Calculated properties

BaAgCrTe3 in P21/m / r²SCAN+rVV10 / total magnetic moment 0.00 μB/formula unit
GeP in R-3m / r²SCAN / total spin moment 0.00 μB/formula unit
Sr2ScRuO6 in R-3 / HSE03 (remark: another spin order may be lower) / net moment 3.00 μB per formula unit
MnPdOSe in Cm / LDA / total magnetic moment 0.00 μB per formula unit
orthorhombic cobalt ditelluride in Pnnm / PBEsol / magnetic moment 0.25 μB per formula unit
cubic perovskite KMnF3 in Pm-3m / r²SCAN+D3 (remark: in its own antiferromagnetic order) / net moment 0.00 μB/formula unit
SrCaMn2P4 in Amm2 / r²SCAN / magnetic moment per formula unit 0.00 μB
MnCoPd2Ni8 in I4mm / LDA (remark: another spin order may be lower) / total spin moment per formula unit 10.15 μB
Tl2La2SnTe5 in Cm / r²SCAN+rVV10 / magnetic moment 0.00 μB per formula unit
Gd4O5 in I4cm / r²SCAN (remark: the magnetic order is undecided) / magnetic moment 22.00 μB per formula unit
Li2Si3B2O10 in C2 / r²SCAN / total magnetic moment 0.00 μB per formula unit
Sr2Ca2SbBr5 in Immm / r²SCAN+rVV10 / net magnetic moment 0.00 μB/formula unit